Within DFT (r2SCAN), rhombohedral Rb₂SnTe₃O₁₂ in R-3m is found to have a number of electrons in occupied 5s states per Te atom of 0.7, a VBM-referenced center of mass of the occupied Te 5s partial DOS of -9.84 eV, a number of electrons in occupied 5p states per Te atom of 1.3, a VBM-referenced center of mass of the occupied Te 5p partial DOS of -5.69 eV, a number of electrons in occupied 2p states per O atom of 5.0 and a VBM-referenced center of mass of the occupied O 2p partial DOS of -2.30 eV.
orthorhombic YCu₅Al in Pnma was studied in DFT (r2SCAN), where its number of electrons in occupied 4d states per Y atom equals 2.4, its DOS-weighted average of E − E_F over occupied Y 4d states equals -2.82 eV, its number of electrons in occupied 3d states per Cu atom equals 9.7, its DOS-weighted average of E − E_F over occupied Cu 3d states equals -3.25 eV, its number of electrons in occupied 3p states per Al atom equals 2.8 and its DOS-weighted average of E − E_F over occupied Al 3p states equals -3.03 eV.
rhombohedral Ba₂La₄Ti₅O₁₈ in R3m was studied in DFT (r2SCAN), where its number of electrons in occupied 5p states per Ba atom equals 5.9, its VBM-referenced center of mass of the occupied Ba 5p partial DOS equals -9.73 eV, its number of electrons in occupied 5d states per La atom equals 1.1, its VBM-referenced center of mass of the occupied La 5d partial DOS equals -2.62 eV, its number of electrons in occupied 4f states per La atom equals 0.2 and its VBM-referenced center of mass of the occupied La 4f partial DOS equals -1.65 eV.
monoclinic Ba₃CuFe₂O₉ in C2/m was studied in r²SCAN+U, where its number of electrons in occupied 5p states per Ba atom equals 5.9, its DOS-weighted average of E − E_F over occupied Ba 5p states equals -9.81 eV, its number of electrons in occupied 3d states per Cu atom equals 9.1, its DOS-weighted average of E − E_F over occupied Cu 3d states equals -3.95 eV, its number of electrons in occupied 3d states per Fe atom equals 5.7 and its DOS-weighted average of E − E_F over occupied Fe 3d states equals -5.44 eV.
Within r²SCAN+rVV10, triclinic Hg₂NpO₄ in P-1 is found to have a number of electrons in occupied 5d states per Hg atom of 9.9, a VBM-referenced center of mass of the occupied Hg 5d partial DOS of -5.91 eV, a number of electrons in occupied 6d states per Np atom of 1.6, a VBM-referenced center of mass of the occupied Np 6d partial DOS of -4.08 eV, a number of electrons in occupied 5f states per Np atom of 3.6 and a VBM-referenced center of mass of the occupied Np 5f partial DOS of -1.91 eV.
Within r²SCAN+U, orthorhombic K₂VF₅ in Immm is found to have a number of electrons in occupied 3p states per K atom of 6.0, a VBM-referenced center of mass of the occupied K 3p partial DOS of -12.63 eV, a number of electrons in occupied 3d states per V atom of 2.9, a VBM-referenced center of mass of the occupied V 3d partial DOS of -2.29 eV, a number of electrons in occupied 2p states per F atom of 5.7 and a VBM-referenced center of mass of the occupied F 2p partial DOS of -4.53 eV.
tetragonal NH₄Sb₄F₁₃ in I-4 was studied in DFT (r2SCAN), where its number of electrons in occupied 2p states per N atom equals 4.2, its VBM-referenced center of mass of the occupied N 2p partial DOS equals -6.64 eV, its number of electrons in occupied 1s states per H atom equals 0.4, its VBM-referenced center of mass of the occupied H 1s partial DOS equals -6.65 eV, its number of electrons in occupied 5s states per Sb atom equals 1.7 and its VBM-referenced center of mass of the occupied Sb 5s partial DOS equals -4.81 eV.
tetragonal TiZn₂Sn in P4/mmm was studied in DFT (r2SCAN), where its number of electrons in occupied 3d states per Ti atom equals 3.4, its DOS-weighted average of E − E_F over occupied Ti 3d states equals -1.82 eV, its number of electrons in occupied 3d states per Zn atom equals 10, its DOS-weighted average of E − E_F over occupied Zn 3d states equals -7.91 eV, its number of electrons in occupied 5s states per Sn atom equals 1.5 and its DOS-weighted average of E − E_F over occupied Sn 5s states equals -8.58 eV.
hexagonal YInO₃ in P6₃cm was studied in DFT (r2SCAN), where its number of electrons in occupied 4d states per Y atom equals 1.1, its VBM-referenced center of mass of the occupied Y 4d partial DOS equals -2.02 eV, its number of electrons in occupied 5s states per In atom equals 0.6, its VBM-referenced center of mass of the occupied In 5s partial DOS equals -4.66 eV, its number of electrons in occupied 5p states per In atom equals 0.7 and its VBM-referenced center of mass of the occupied In 5p partial DOS equals -2.82 eV.
triclinic Bi₄(BO₃)₄(O₂) in P-1 was studied in DFT (r2SCAN), where its number of electrons in occupied 2p states per O atom equals 4.8 and its VBM-referenced center of mass of the occupied O 2p partial DOS equals -3.40 eV.
cubic MgRh₆Ir in Fm-3m was studied in DFT (r2SCAN), where its number of electrons in occupied 4d states per Rh atom equals 8.3, its DOS-weighted average of E − E_F over occupied Rh 4d states equals -2.84 eV, its number of electrons in occupied 5d states per Ir atom equals 7.8 and its DOS-weighted average of E − E_F over occupied Ir 5d states equals -3.51 eV.
rhombohedral NaCa₃RhO₆ in R-3c was studied in DFT (r2SCAN), where its number of electrons in occupied 4d states per Rh atom equals 6.7, its VBM-referenced center of mass of the occupied Rh 4d partial DOS equals -4.37 eV, its number of electrons in occupied 2p states per O atom equals 5.1 and its VBM-referenced center of mass of the occupied O 2p partial DOS equals -2.58 eV.
Within r²SCAN+rVV10, triclinic C₂₀H₁₃ClO₂S in P-1 is found to have a number of electrons in occupied 2p states per C atom of 2.8, a VBM-referenced center of mass of the occupied C 2p partial DOS of -5.04 eV, a number of electrons in occupied 1s states per H atom of 0.7, a VBM-referenced center of mass of the occupied H 1s partial DOS of -6.11 eV, a number of electrons in occupied 2p states per O atom of 4.4 and a VBM-referenced center of mass of the occupied O 2p partial DOS of -4.35 eV.
Ti4NiZn3 in P4/mmm was studied in DFT (r2SCAN), where its number of electrons in occupied 3d states per Ti atom equals 3.1, its DOS-weighted average of E − E_F over occupied Ti 3d states equals -1.75 eV, its number of electrons in occupied 3d states per Ni atom equals 8.8, its DOS-weighted average of E − E_F over occupied Ni 3d states equals -2.55 eV, its number of electrons in occupied 3d states per Zn atom equals 9.9 and its DOS-weighted average of E − E_F over occupied Zn 3d states equals -7.47 eV.
tetragonal Mg₃Pd₄Sn in I4/mmm was studied in DFT (r2SCAN), where its number of electrons in occupied 4d states per Pd atom equals 9.6, its DOS-weighted average of E − E_F over occupied Pd 4d states equals -3.30 eV, its number of electrons in occupied 5s states per Sn atom equals 1.4, its DOS-weighted average of E − E_F over occupied Sn 5s states equals -8.23 eV, its number of electrons in occupied 5p states per Sn atom equals 3.2 and its DOS-weighted average of E − E_F over occupied Sn 5p states equals -3.71 eV.
Within DFT (r2SCAN), triclinic AgTeO₄ in P-1 is found to have a number of electrons in occupied 4d states per Ag atom of 9.4, a VBM-referenced center of mass of the occupied Ag 4d partial DOS of -2.77 eV, a number of electrons in occupied 5s states per Te atom of 0.7, a VBM-referenced center of mass of the occupied Te 5s partial DOS of -10.39 eV, a number of electrons in occupied 5p states per Te atom of 1.3 and a VBM-referenced center of mass of the occupied Te 5p partial DOS of -6.34 eV.
monoclinic MnRhTe₄ in P2/m was studied in r²SCAN+rVV10, where its number of electrons in occupied 3d states per Mn atom equals 5.5, its DOS-weighted average of E − E_F over occupied Mn 3d states equals -3.39 eV, its number of electrons in occupied 4d states per Rh atom equals 8.3, its DOS-weighted average of E − E_F over occupied Rh 4d states equals -2.70 eV, its number of electrons in occupied 5s states per Te atom equals 1.9 and its DOS-weighted average of E − E_F over occupied Te 5s states equals -11.46 eV.
Within r²SCAN+U, pyrochlore Lu₂Mn₂O₇ is found to have a number of electrons in occupied 5d states per Lu atom of 1.1, a VBM-referenced center of mass of the occupied Lu 5d partial DOS of -3.20 eV, a number of electrons in occupied 4f states per Lu atom of 14, a VBM-referenced center of mass of the occupied Lu 4f partial DOS of -1.94 eV, a number of electrons in occupied 3d states per Mn atom of 4.7 and a VBM-referenced center of mass of the occupied Mn 3d partial DOS of -3.75 eV.
Within DFT (r2SCAN), Bi3AuO6 in P2/m is found to have a number of electrons in occupied 2p states per O atom of 5.0 and a VBM-referenced center of mass of the occupied O 2p partial DOS of -3.07 eV.
Within r²SCAN+rVV10, C15H11NOS2 in P-1 is found to have a number of electrons in occupied 2p states per N atom of 3.5, a VBM-referenced center of mass of the occupied N 2p partial DOS of -3.86 eV, a number of electrons in occupied 3p states per S atom of 3.8 and a VBM-referenced center of mass of the occupied S 3p partial DOS of -3.10 eV.
Within DFT (r2SCAN), La2PdGa2 in C2/m is found to have a number of electrons in occupied 4s states per Ga atom of 1.2, a DOS-weighted average of E − E_F over occupied Ga 4s states of -6.09 eV, a number of electrons in occupied 4p states per Ga atom of 2.2 and a DOS-weighted average of E − E_F over occupied Ga 4p states of -1.65 eV.
Within r²SCAN+U+rVV10, CoOF3 in C2/m is found to have a number of electrons in occupied 3d states per Co atom of 6.7, a VBM-referenced center of mass of the occupied Co 3d partial DOS of -5.03 eV, a number of electrons in occupied 2p states per O atom of 3.7, a VBM-referenced center of mass of the occupied O 2p partial DOS of -4.70 eV, a number of electrons in occupied 2p states per F atom of 5.6 and a VBM-referenced center of mass of the occupied F 2p partial DOS of -3.07 eV.
tetragonal La₂Ag₂O₂TeS in P4mm was studied in DFT (r2SCAN), where its number of electrons in occupied 3p states per S atom equals 4.9 and its VBM-referenced center of mass of the occupied S 3p partial DOS equals -2.93 eV.
Within DFT (r2SCAN), Ru2Rh6Pt in C2/m is found to have a number of electrons in occupied 4d states per Ru atom of 7.1, a DOS-weighted average of E − E_F over occupied Ru 4d states of -3.02 eV, a number of electrons in occupied 4d states per Rh atom of 8.1, a DOS-weighted average of E − E_F over occupied Rh 4d states of -3.19 eV, a number of electrons in occupied 5d states per Pt atom of 8.8 and a DOS-weighted average of E − E_F over occupied Pt 5d states of -4.14 eV.
Within DFT (r2SCAN), tetragonal TaNbSn in I4mm is found to have a number of electrons in occupied 5d states per Ta atom of 4.0, a DOS-weighted average of E − E_F over occupied Ta 5d states of -2.13 eV, a number of electrons in occupied 4d states per Nb atom of 4.4, a DOS-weighted average of E − E_F over occupied Nb 4d states of -2.09 eV, a number of electrons in occupied 5s states per Sn atom of 1.2 and a DOS-weighted average of E − E_F over occupied Sn 5s states of -8.49 eV.
monoclinic Ta₂WTe₆ in C2/m was studied in r²SCAN+rVV10, where its number of electrons in occupied 5p states per Te atom equals 4.2 and its DOS-weighted average of E − E_F over occupied Te 5p states equals -3.19 eV.
Within DFT (r2SCAN), rhombohedral BaMg₄In₂ in R-3m is found to have a number of electrons in occupied 5p states per Ba atom of 6.0, a DOS-weighted average of E − E_F over occupied Ba 5p states of -13.92 eV, a number of electrons in occupied 5s states per In atom of 1.6, a DOS-weighted average of E − E_F over occupied In 5s states of -5.47 eV, a number of electrons in occupied 5p states per In atom of 3.7 and a DOS-weighted average of E − E_F over occupied In 5p states of -1.70 eV.
Within DFT (r2SCAN), tetragonal La₂Ni₃IrSi₄ in P4mm is found to have a number of electrons in occupied 5d states per Ir atom of 8.1, a DOS-weighted average of E − E_F over occupied Ir 5d states of -3.20 eV, a number of electrons in occupied 3p states per Si atom of 2.9 and a DOS-weighted average of E − E_F over occupied Si 3p states of -3.41 eV.
tetragonal Sm₂ReO₅ in P4/n was studied in DFT (r2SCAN), where its number of electrons in occupied 5d states per Sm atom equals 1.2, its VBM-referenced center of mass of the occupied Sm 5d partial DOS equals -3.85 eV, its number of electrons in occupied 5d states per Re atom equals 4.6, its VBM-referenced center of mass of the occupied Re 5d partial DOS equals -4.57 eV, its number of electrons in occupied 2p states per O atom equals 4.9 and its VBM-referenced center of mass of the occupied O 2p partial DOS equals -3.49 eV.
rhombohedral LaHfPd₂ in R-3m was studied in DFT (r2SCAN), where its number of electrons in occupied 4d states per Pd atom equals 9.2 and its DOS-weighted average of E − E_F over occupied Pd 4d states equals -3.62 eV.
rhombohedral Ca₄AuBi₂ in R-3m was studied in r²SCAN+rVV10, where its number of electrons in occupied 5d states per Au atom equals 9.9, its DOS-weighted average of E − E_F over occupied Au 5d states equals -5.09 eV, its number of electrons in occupied 6s states per Bi atom equals 1.8, its DOS-weighted average of E − E_F over occupied Bi 6s states equals -11.52 eV, its number of electrons in occupied 6p states per Bi atom equals 4.8 and its DOS-weighted average of E − E_F over occupied Bi 6p states equals -2.85 eV.
Within r²SCAN+rVV10, monoclinic C₄H₄O₄N₂ in P2₁/c is found to have a number of electrons in occupied 2p states per N atom of 1.9 and a VBM-referenced center of mass of the occupied N 2p partial DOS of -7.12 eV.